Computed values

compound & symmetry & system & functional & theoretical G0W0 direct quasiparticle gap [eV] \\
\hline
tetragonal ordered Cs$_{0.5}$Rb$_{0.5}$N$_3$ & P4/mcc & gap: G0W0 & G0W0@r²SCAN & 7.41 \\
monoclinic CaSiN$_2$ & Cc & gap: G0W0 & G0W0@r²SCAN & 6.08 \\